First-principles data

orthorhombic YF3 (space group Pnma), Hf on Y's site / r2SCAN with HSE06 band edges / E_ZPL (hole capture, initial charge 0) 7.93 eV / Franck–Condon relaxation energy on hole trapping by the 0 charge state 1.73 eV / mean phonon energy ħω for hole capture at q = 0 49 meV / lower limit of the Huang-Rhys parameter for hole capture at q = 0 35.5 / classical barrier for nonradiative hole capture in charge state 0 5.55 eV / luminescence peak if a centre of charge 0 captures a hole radiatively 6.20 eV
SnPbTi2O6 (space group I4mm) / DFT (LDA) / directionally averaged hole effective mass (harmonic mean) 0.629 m0